{"formula": "P63/mmc Ti2InN(10-10) on P3121 Te(10-10)", "xc": "r2SCAN+rVV10 with HSE06 band edges", "remark": "this method failed a lab check: a barrier's change between two metals on one substrate", "electron Schottky barrier [eV]": 0.452, "hole Schottky barrier [eV]": -0.0404}
{"formula": "Pnma PtSi(101) on P-421m BaS3(101)", "xc": "r2SCAN+rVV10 with HSE06 band edges", "remark": "this method failed a lab check: a barrier's change between two metals on one substrate", "electron Schottky barrier [eV]": 1.73, "hole Schottky barrier [eV]": 0.72}
{"formula": "bcc V(100) contact to orthorhombic NdRhO3(001)", "xc": "r2SCAN+rVV10 with HSE06 band edges", "remark": "this method failed a lab check: a barrier's change between two metals on one substrate; 4f levels left out", "electron Schottky barrier [eV]": 0.936, "hole Schottky barrier [eV]": 1.33}
{"formula": "cubic TaC(100) contact to cubic GeTe(100)", "xc": "r2SCAN+rVV10 with HSE06 band edges", "remark": "this method failed a lab check: a barrier's change between two metals on one substrate", "electron Schottky barrier [eV]": 0.20, "hole Schottky barrier [eV]": 0.08}
{"formula": "Ta5Si3 on Ge(001)", "xc": "r2SCAN with HSE06 band edges", "electron Schottky barrier [eV]": 0.58, "hole Schottky barrier [eV]": 0.07}
{"formula": "PtSn on In2AsP(110)", "xc": "r2SCAN with HSE06 band edges", "remark": "this method failed its lab check", "electron Schottky barrier [eV]": 0.10, "hole Schottky barrier [eV]": 0.65}
{"formula": "P6/mmm MgB2(10-10) on I-42m Zr3GeO8(101)", "xc": "r2SCAN+rVV10 with HSE06 band edges", "remark": "this method failed a lab check: a barrier's change between two metals on one substrate", "electron Schottky barrier [eV]": 1.40, "hole Schottky barrier [eV]": 4.31}
{"formula": "Pnma Co2Si(101) on Ia-3 Tm2O3(110)", "xc": "r2SCAN+rVV10 with HSE06 band edges", "remark": "this method failed a lab check: a barrier's change between two metals on one substrate; 4f levels left out", "electron Schottky barrier [eV]": 1.92, "hole Schottky barrier [eV]": 3.72}
{"formula": "CuZn(110)/rutile-structured TiO2(101) stack", "xc": "r2SCAN+rVV10 with HSE06 band edges", "electron Schottky barrier [eV]": 0.41}
{"formula": "tetragonal Nb5Si3(110) contact to tetragonal MgF2(100)", "xc": "r2SCAN+rVV10 with HSE06 band edges", "remark": "this method failed a lab check: a barrier's change between two metals on one substrate", "electron Schottky barrier [eV]": 2.27, "hole Schottky barrier [eV]": 7.36}
{"formula": "cubic ZrN(100) contact to cubic GaN(100)", "xc": "r2SCAN+rVV10 with HSE06 band edges", "remark": "this method failed a lab check: a barrier's change between two metals on one substrate", "electron Schottky barrier [eV]": 1.05, "hole Schottky barrier [eV]": 1.95}
{"formula": "cubic TiW(110) [bcc (110)] contact to tetragonal ZrO2(100)", "xc": "r2SCAN+rVV10 with HSE06 band edges", "remark": "this method failed a lab check: a barrier's change between two metals on one substrate", "electron Schottky barrier [eV]": 0.989, "hole Schottky barrier [eV]": 4.70}
{"formula": "Im-3m Na(110) on Ia-3 Dy2O3(110)", "xc": "r2SCAN+rVV10 with HSE06 band edges", "remark": "this method failed a lab check: a barrier's change between two metals on one substrate; 4f levels left out", "electron Schottky barrier [eV]": 1.16, "hole Schottky barrier [eV]": 4.33}
{"formula": "tetragonal WSi2(110) contact to orthorhombic SrBi2Ta2O9(100)", "xc": "r2SCAN+rVV10 with HSE06 band edges", "remark": "this method failed a lab check: a barrier's change between two metals on one substrate", "electron Schottky barrier [eV]": 0.323, "hole Schottky barrier [eV]": 3.41}
{"formula": "cubic Mo3Si(100) contact to cubic CaO(100)", "xc": "r2SCAN+rVV10 with HSE06 band edges", "remark": "this method failed a lab check: a barrier's change between two metals on one substrate", "electron Schottky barrier [eV]": 1.80, "hole Schottky barrier [eV]": 3.51}
{"formula": "TaC on GaP(001)", "xc": "r2SCAN with HSE06 band edges", "remark": "this method failed a lab check: a barrier's change between two contacts on one III–V crystal; this method failed a lab check: a barrier's change between two nitrides or other such compounds on Si or Ge", "electron Schottky barrier [eV]": 1.00, "hole Schottky barrier [eV]": 1.23}
{"formula": "CuZn(110)/SrMoO4(112) stack", "xc": "r2SCAN+rVV10 with HSE06 band edges", "electron Schottky barrier [eV]": 1.10}
{"formula": "Ga(010)/ZnF2(100) stack", "xc": "r2SCAN+rVV10 with HSE06 band edges", "electron Schottky barrier [eV]": 0.83}
{"formula": "S-doped TiSi(101)/Si(001) interface (S on Si site)", "case": "areal density 1.69 × 10¹⁴ cm⁻²", "xc": "HSE06", "remark": "a nearly equal site gives another shift; a lone dopant may differ; an idealized interface; the same calculation in r2SCAN failed its lab check", "ΦBn [eV]": 0.60, "SBH for holes [eV]": 0.56}
{"formula": "amorphous Be0.8Al0.2O1.1 on GaN", "xc": "r2SCAN with hybrid band edges", "remark": "a learned potential made the glass; this method failed a lab check: barrier for electrons", "conduction band discontinuity (Be0.8Al0.2O1.1 minus GaN) [eV]": 3.024}
{"formula": "Ca(001) on LaOBr(001) (matlockite structure)", "xc": "r2SCAN+rVV10 with HSE06 band edges", "electron Schottky barrier [eV]": 0.42}
{"formula": "Eu on InGaAs2(110)", "xc": "r2SCAN with HSE06 band edges", "remark": "this method failed a lab check: a barrier's change between two contacts on one III–V crystal; this method failed a lab check: a barrier's change between two nitrides or other such compounds on Si or Ge", "electron Schottky barrier [eV]": 0.110, "hole Schottky barrier [eV]": 0.409}
{"formula": "La(111) on ZnWO4(010) (wolframite structure)", "xc": "r2SCAN+rVV10 with HSE06 band edges", "electron Schottky barrier [eV]": 0.15}
{"formula": "TiN(100)/monolayer arsenene contact", "xc": "r2SCAN+rVV10 with HSE06 band edges", "remark": "this method failed a lab check: a barrier's change between two contacts, against spectra", "electron Schottky barrier [eV]": 0.196, "hole Schottky barrier [eV]": 1.91}
{"formula": "C49 ZrSi2(010) contact to trigonal SrSb2O6(10-12)", "xc": "r2SCAN+rVV10 with HSE06 band edges", "remark": "this method failed a lab check: a barrier's change between two metals on one substrate", "electron Schottky barrier [eV]": 0.02, "hole Schottky barrier [eV]": 4.84}
{"formula": "TaPd2 on InGaAs2(110)", "xc": "r2SCAN with HSE06 band edges", "remark": "this method failed its lab check", "electron Schottky barrier [eV]": -0.09, "hole Schottky barrier [eV]": 0.61}
{"formula": "TiPt3 on AlN(000-1)", "xc": "r2SCAN with HSE06 band edges", "remark": "this method failed its lab check", "electron Schottky barrier [eV]": 2.59, "hole Schottky barrier [eV]": 3.01}
{"formula": "tetragonal TiSb2(112) contact to cubic ZnS(110)", "xc": "r2SCAN+rVV10 with HSE06 band edges", "remark": "this method failed a lab check: a barrier's change between two metals on one substrate", "electron Schottky barrier [eV]": 1.42, "hole Schottky barrier [eV]": 1.98}
{"formula": "CsCl-type YbIn(100) contact to β-NaN3(01-12)", "xc": "r2SCAN+rVV10 with HSE06 band edges", "remark": "this method failed a lab check: a barrier's change between two metals on one substrate", "electron Schottky barrier [eV]": 1.31, "hole Schottky barrier [eV]": 3.93}
{"formula": "rock-salt TbAs(100) contact to cubic GaN(110)", "xc": "r2SCAN+rVV10 with HSE06 band edges", "remark": "this method failed a lab check: a barrier's change between two metals on one substrate; 4f levels left out", "electron Schottky barrier [eV]": 0.91, "hole Schottky barrier [eV]": 2.09}
{"formula": "Bi(0001) on CaSnO3(001) (orthorhombic perovskite structure)", "xc": "r2SCAN+rVV10 with HSE06 band edges", "electron Schottky barrier [eV]": 0.810}
{"formula": "ScSi on Si(001), with segregated Ca", "xc": "r2SCAN with HSE06 band edges", "remark": "this method failed its lab check", "electron Schottky barrier [eV]": 0.24, "hole Schottky barrier [eV]": 0.88}